First-principles data

1. Ba2TiOF6 (Cc), Ba vacancy, site 4a at 0 0.12 0, in the growth that favours it most: r2SCAN with HSE06 band edges (remark: further charges may be stable) formation energy with Fermi level at valence band top (charge +2) 2.75 eV, formation energy with Fermi level at valence band top (charge +1) 3.50 eV, formation energy with Fermi level at valence band top (charge 0) 4.93 eV, formation energy with Fermi level at valence band top (charge -1) 6.29 eV, formation energy with Fermi level at valence band top (charge -2) 8.71 eV
2. La3SbO3 (C2/m), Zr on the La site, site 4i at 0.13 0 0.9, in the growth that favours it most: r2SCAN with HSE06 band edges (remark: further charges may be stable) formation energy with Fermi level at valence band top (charge 0) 1.19 eV, formation energy with Fermi level at valence band top (charge -1) 2.05 eV, formation energy with Fermi level at valence band top (charge -2) 2.81 eV, formation energy with Fermi level at valence band top (charge -3) 3.75 eV
3. In2Si2O7 (C2/m), O self-interstitial, in the growth that favours it most: r2SCAN with HSE06 band edges formation energy with Fermi level at valence band top (charge +1) 1.70 eV, formation energy with Fermi level at valence band top (charge 0) 3.25 eV, formation energy with Fermi level at valence band top (charge -1) 6.22 eV, formation energy with Fermi level at valence band top (charge -2) 8.81 eV
4. Si2ON2 (Cmc21), W on Si's site, in the growth that favours it most: r2SCAN with HSE06 band edges formation energy with Fermi level at valence band top (charge 0) 4.02 eV, formation energy with Fermi level at valence band top (charge -1) 8.78 eV, formation energy with Fermi level at valence band top (charge -2) 13.88 eV, formation energy with Fermi level at valence band top (charge -3) 19.86 eV, formation energy with Fermi level at valence band top (charge -4) 27.40 eV
5. SnSiSe3 (P21/c), Se-on-Si antisite defect, in the growth that favours it most: r2SCAN+rVV10 with HSE06 band edges (remark: further charges may be stable) formation energy with Fermi level at valence band top (charge +2) 1.63 eV, formation energy with Fermi level at valence band top (charge 0) 2.43 eV, formation energy with Fermi level at valence band top (charge -1) 3.30 eV, formation energy with Fermi level at valence band top (charge -2) 4.39 eV, formation energy with Fermi level at valence band top (charge -3) 5.66 eV, formation energy with Fermi level at valence band top (charge -4) 7.00 eV
6. InAlSb2 (P-4m2), Al vacancy, in the growth that favours it most: r2SCAN+rVV10 with HSE06 band edges (remark: further charges may be stable) formation energy with Fermi level at valence band top (charge -3) 3.76 eV
7. BaB2Se4 (Cccm), N on Se's site, site 8l at 0.25 0.89 0, in the growth that favours it most: r2SCAN+rVV10 with HSE06 band edges formation energy with Fermi level at valence band top (charge +1) 3.06 eV, formation energy with Fermi level at valence band top (charge 0) 3.31 eV, formation energy with Fermi level at valence band top (charge -1) 4.27 eV
8. InAl2Sb3 (Cc), Al-on-In antisite defect, in the growth that favours it most: r2SCAN+rVV10 with HSE06 band edges formation energy with Fermi level at valence band top (charge 0) 0.06 eV
9. CsCdBr3 (P63/mmc), Br vacancy, in the growth that favours it most: r2SCAN+rVV10 with HSE06 band edges (remark: further charges may be stable) formation energy with Fermi level at valence band top (charge +1) -1.67 eV, formation energy with Fermi level at valence band top (charge 0) 1.33 eV, formation energy with Fermi level at valence band top (charge -1) 4.17 eV
10. CrVO4-type InVO4, vanadium-on-In antisite defect, in the growth that favours it most: r2SCAN with HSE06 band edges formation energy with Fermi level at valence band top (charge +2) -3.49 eV, formation energy with Fermi level at valence band top (charge +1) -2.21 eV, formation energy with Fermi level at valence band top (charge -1) 4.11 eV
11. Sr2TbAlSe5 (Cmc21), Al vacancy, in the growth that favours it most: r2SCAN+rVV10 with HSE06 band edges (remark: further charges may be stable) formation energy with Fermi level at valence band top (charge +1) 0.74 eV, formation energy with Fermi level at valence band top (charge 0) 2.14 eV, formation energy with Fermi level at valence band top (charge -1) 2.52 eV, formation energy with Fermi level at valence band top (charge -2) 3.73 eV, formation energy with Fermi level at valence band top (charge -3) 5.60 eV
12. Mg3ZnO4 (Cmmm), F on the O site, site 4h at 0.25 0 0.5, in the growth that favours it most: r2SCAN with HSE06 band edges (remark: further charges may be stable) formation energy with Fermi level at valence band top (charge +1) -2.46 eV, formation energy with Fermi level at valence band top (charge -1) 8.36 eV